Computed values

Task: estimate the r2SCAN result for the (0001) surface plane of barium niobium oxide Ba8Nb7O24 in P3m1, trigonal (remark: on the Ba side of (0001), C next to Nb, H to O).
Answer: energy of CH4's fragments side by side in r2SCAN 2.30 eV